intermetallic ZrRhCuIn (space group F-43m) by r²SCAN → heat of formation -0.52 eV atom⁻¹
NbO (space group P4/nmm) by RPA@r2SCAN → heat of formation -1.85 eV atom⁻¹; vs experimental value: NbO (Pm-3m): formation enthalpy = -405.8 kJ/mol (298 K)
K2Ir3Ge3 (space group Cmcm) by r²SCAN → heat of formation -0.30 eV atom⁻¹
hafnium cobalt silicide HfCo₆Si₆ (space group P6/mmm) by r²SCAN → heat of formation -0.45 eV atom⁻¹
BaLaAgTe₂Se (space group Cmcm) by r2SCAN+rVV10 → heat of formation -1.67 eV atom⁻¹
intermetallic Zr₃Ti₃AgIn (space group R3) by GGA-PBEsol → heat of formation -0.12 eV atom⁻¹
zinc-blende AlAs (space group F-43m) by r²SCAN → heat of formation -0.63 eV atom⁻¹; vs experimental value: formation enthalpy = -116.3 kJ/mol, or -0.6027 eV/atom (cubic, 298 K)
tungsten molybdenum selenide W₇MoSe₁₆ (space group P-6m2) by r2SCAN+rVV10 → heat of formation -0.63 eV atom⁻¹
barium molybdenum oxide Ba₆Mo₃O₁₄ (space group P3) by GGA-PBEsol → heat of formation -2.58 eV atom⁻¹
BaLa12Sn2MoO24 (space group P-1) by r²SCAN → heat of formation -3.21 eV atom⁻¹
chalcopyrite copper aluminum disulfide by RPBE → heat of formation -0.76 eV atom⁻¹
intermetallic NbMo₂Cr (space group F-43m) by r²SCAN → heat of formation 0.06 eV atom⁻¹
Ba₂Ir₀.₄₆₇Sn₀.₅₃₃O₄ (space group I4/mmm), random-alloy phase by r²SCAN → heat of formation -2.38 eV atom⁻¹
Cs3K2AuSb2 (space group R-3m) by r2SCAN+rVV10 → heat of formation -0.64 eV atom⁻¹
scandium oxide Sc₄O₅ (space group I4/m) by r²SCAN → heat of formation -3.48 eV atom⁻¹
2H-indium arsenide by PET-OMat-S (machine-learned potential) → heat of formation -0.23 eV atom⁻¹; vs experimental value: InAs (F-43m): formation enthalpy = -58.6 kJ/mol (298 K)